Task: estimate the MACE-MPA-0 (machine-learned potential) result for cubic CaGeO3 perovskite (space group Pm-3m).
Answer: unit cell volume 54.31 Å³ and number of atoms in the cell 5

Task: estimate the PET-MAD-S 1.6 (machine-learned potential) result for NaLuSe2 (space group R-3m).
Answer: unit cell volume (hexagonal axes) 292.7 Å³ and number of atoms in the cell 12